Calculated properties

According to DFT-r2SCAN, Zr-P-Ir-Si amorphous alloy (25 at.% P, 14 at.% Ir and 5 at.% Si, balance Zr) (remark: a learned potential made the glass; this method failed its lab check) has a total thermal conductivity at 300 K of 3.63 W/mK, an electronic contribution to the thermal conductivity at 300 K of 3.21 W/mK and a κ_lat at T = 300 K of 0.43 W/mK.